Simulation summary

Crystal & Space group & Functional & Mean distance from Rh to its 12 nearest neighbours [Å] \\
\hline
RhCo4 & C2/m & DFT-PBEsol & 2.539 \\